First-principles data

crystal  space group  functional  remark  result
RbCuS  P63/mmc  r2SCAN meta-GGA  the crystal is unstable  energy to release solid elemental sulfur 0.84 eV per S atom
LuAcS3  Cmcm  r2SCAN meta-GGA  the crystal is unstable  energy to release solid elemental sulfur 3.51 eV per S atom
Ba2LaGaS5  Ima2  r2SCAN+rVV10  -  energy to release solid elemental sulfur 1.77 eV per S atom; mass of sulfur liberated in step 1 relative to initial sample mass 3.0 %